r²SCAN+rVV10 run on Fr2BiCuCl6 (Fm-3m) finished: highest NQR line (Cl) = 13.0 MHz
r2SCAN meta-GGA run on Ba2ZnPtO6 (Fm-3m, No. 225) finished: highest NQR line (O) = 2.38 MHz
r²SCAN+U run on CaMn3Ga4O12 (Im-3, No. 204) finished: highest NQR line (O) = 1.03 MHz